Calculated properties

full-Heusler LiPd₂Ge (-3% uniaxial strain along [001]) was studied in DFT (r2SCAN), where its electronic density of states near the Fermi level (within about 0.2 eV) equals 0.432 states/eV per atom, its avg. Fermi velocity vF equals 7.286 10⁵ m/s, its direction-averaged Drude plasma frequency equals 7.267 eV, its in-plane Drude plasma frequency equals 7.604 eV, its intraband plasma energy for polarisation parallel to the c axis equals 6.541 eV and its ⟨ρλ⟩ (orientational average) equals 7.840 10⁻¹⁶ Ω m².

rocksalt HfC in No. 225 (+1% biaxial strain in the (110) plane) was studied in DFT (LDA), where its electronic density of states near the Fermi level (within about 0.2 eV) equals 0.147 states/eV per atom, its direction-averaged Drude plasma frequency equals 3.507 eV and its ⟨ρλ⟩ (orientational average) equals 27.47 10⁻¹⁶ Ω m².

Within DFT-PBEsol, LaB₆ in No. 221 is found to have an electronic density of states near the Fermi level (within about 0.2 eV) of 0.130 states/eV per atom.

Within DFT-PBE, a (110)-oriented surface of HfNbCN in No. 123 (9.0 Å film) is found to have an electronic density of states near the Fermi level (within about 0.2 eV) of 0.479 states/eV per atom.